Simulation summary

Within r²SCAN+U, BaNiTeO₆ in No. 149 is found to have a mean on site force constant (Ba) of 89 N/m, a mean on site force constant (Ni) of 553 N/m, a mean on site force constant (Te) of 705 N/m and a mean on site force constant (O) of 237 N/m.
Within r²SCAN+U and HSE06, BaNiF₄ in No. 36 is found to have a strongest infrared line of 230 cm-1, a strongest infrared line's intensity of 301 km/mol, a total infrared intensity of 1299 km/mol and a highest polar longitudinal frequency of 524 cm-1.
YZrGe in No. 129 was studied in HSE06, where its bulk modulus equals 88 GPa.
Within HSE06, WRu3Al2 in P4/mmm (+2% biaxial strain in the (100) plane) is found to have a volume of 14.0 Å³ per atom.
Within r2SCAN, Rb2Li2GeO4 in P-1 is found to have a field gradient Vzz (Ge) of -5.18 ×10²¹ V/m², a field gradient's asymmetry (Ge) of 0.93, a quadrupole coupling size (Ge) of 24.5 MHz and a highest NQR line (Ge) of 3.79 MHz.
Within r²SCAN+rVV10, Tm(OH)2Cl in Pnma is found to have a highest phonon frequency of 3708 cm-1, a highest longitudinal phonon frequency at gamma of 3708 cm-1, a mean phonon frequency of 749 cm-1, a Debye temperature of the mean phonon frequency of 1437 K, a widest phonon gap of 2767 cm-1 and a zero point energy of 139.3 meV/atom.
Within r2SCAN, Sc₃CoIn₃Sn₂ in No. 189 is found to have a states at the Fermi level of 0.34 per eV per atom.
Within PET-MAD-S 1.6 (machine-learned potential), HfRhPdAg in No. 47 is found to have a bulk modulus of 164 GPa.